First-principles data

Within AM05, AlTi₂N MAX phase is found to have a unit-cell volume (8 atoms) of 102.7 Å³.
Within optPBE-vdW, RhNb (space group No. 10) is found to have a cell volume (Z = 3) of 95.97 Å³.
Within LDA, Nb2AgCl12 (space group P-1) is found to have a unit cell volume (Z = 1) of 336.2 Å³.
Within HSE06+D3, BeZnTe₂ (space group No. 33) is found to have a unit cell volume (Z = 4) of 386.7 Å³.